BaMoSbO6 [P312], at 300 K / r²SCAN+U / median vg of heat-carrying phonons along the κ_max direction 2.0 km s⁻¹ / median lifetime of phonons carrying heat along the best-conducting direction 5.9 ps
triclinic Ca₃V₁₀O₂₅ [P1] / r²SCAN+U / energy above hull (E_hull) 56 meV/atom / mass density 3.56 g/cm3
alpha-boron suboxide, substitutional S on the O site, under the most favorable growth conditions for the defect / r²SCAN with HSE06 band edges / formation energy at the VBM for charge state 0 1.27 eV
Zr9Sn2C6Sb2 [P2/m], (001) surface / r2SCAN meta-GGA / surface energy γ 0.13 J m-2
Fm-3m Pt(100)/P4₂/nmc Nb₄O₅(101) stack, fit 3 / r²SCAN+rVV10 / interface separation energy 3.62 J m-2 / shortest distance across the interface 2.43 Å / CPD 2.56 eV
orthorhombic K₂BaCeBr₈ [Pmmm] / r²SCAN with spin–orbit coupling / hole-band spin splitting 0.00 meV / coefficient α of the SOC-induced valence-band spin splitting 0.00 eV Å / magnitude of the conduction-band spin splitting 0.00 meV / spin-splitting parameter α of the conduction band 0.00 eV Å
hexagonal Y₃Au₂Al₃ [P-62m] / r2SCAN meta-GGA / product of resistivity and electron mean free path along the least favourable axis 35.9 ×10⁻¹⁶ Ω m²
YCuMgSe3 [P21/m], electrons / HSE06 with spin–orbit coupling / Seebeck coefficient at 300 K and a carrier concentration of 1e+18 cm⁻³ -404 μV K⁻¹ / Seebeck coefficient at 300 K and a carrier concentration of 1e+19 cm⁻³ -213 μV K⁻¹ / Seebeck coefficient at 300 K and a carrier concentration of 1e+20 cm⁻³ -68 μV K⁻¹